First-principles data

1. Ba2Si (dibarium silicide) [Pnma, no. 62]: r²SCAN isochoric heat capacity (50 K) 41.7 J/(mol K), isochoric heat capacity (100 K) 60.9 J/(mol K), isochoric heat capacity (200 K) 70.8 J/(mol K), isochoric heat capacity (298 K) 72.9 J/(mol K), isochoric heat capacity (600 K) 74.4 J/(mol K), isochoric heat capacity (1000 K) 74.7 J/(mol K)
2. Sn7Te10 (tin telluride) [R-3m, no. 166]: r²SCAN+rVV10 isochoric heat capacity (50 K) 248 J/(mol K), isochoric heat capacity (100 K) 364 J/(mol K), isochoric heat capacity (200 K) 408 J/(mol K), isochoric heat capacity (298 K) 416 J/(mol K), isochoric heat capacity (600 K) 422 J/(mol K), isochoric heat capacity (1000 K) 423 J/(mol K)